- zirconium(IV) selenide (ZrSe₂) (No. 122): GGA-PBEsol volume of the unit cell 375.9 Å³, number of atoms in the cell 12
- demicheleite-(I) (bismuth sulfide iodide): SCAN volume of the unit cell 385.4 Å³, number of atoms in the cell 12
- calcium tetrafluoroberyllate (CaBeF₄) (No. 88): optPBE-vdW volume of the unit cell (24 atoms) 270.0 Å³
- Mg₂Zr₃O₈ (No. 186): GGA-PBE volume of the unit cell (26 atoms) 334.5 Å³
- SrIn₂Al₂ (No. 44): DFT-LDA volume of the unit cell (Z = 2) 239.3 Å³
- trigonal Te (P3121): r²SCAN volume of the unit cell (3 atoms) 108.3 Å³, volume per atom 36.10 Å³
- Sr₄CrOsTc₂O₁₂ (No. 4): r²SCAN volume of the unit cell 484.8 Å³, number of formula units Z 2, volume per atom 12.12 Å³
- Pt₁₄AuIn (No. 38): r²SCAN volume of the unit cell (Z = 2) 501.8 Å³
- Y₂Rh₃Cu (No. 166): MS2 volume of the unit cell (hexagonal axes, 18 atoms) 306.9 Å³
- NiGa2GeO6 (C2/c): r²SCAN+U volume of the unit cell (40 atoms) 415.2 Å³
- Al2SeS (P-6m2): PBE+D3(BJ) volume of the unit cell 183.6 Å³, number of atoms in the cell 8, volume per atom 22.95 Å³
- NiAg₈ (No. 139): EAM (force field) volume of the unit cell (Z = 2) 297.9 Å³
- Rb3TaO8 (I-42m): r²SCAN volume of the unit cell 402.0 Å³, number of atoms in the cell 24
- TaRh₂Ga (No. 123): r²SCAN+D3(BJ)-ATM+SOC volume of the unit cell 57.73 Å³, number of atoms in the cell 4
- tantalum metal (Ta) (No. 223): r²SCAN volume of the unit cell (8 atoms) 148.6 Å³
- MnCo₃Si₄ (No. 146): GGA-PBEsol volume of the unit cell (hexagonal axes, Z = 3) 258.3 Å³, volume per atom 10.76 Å³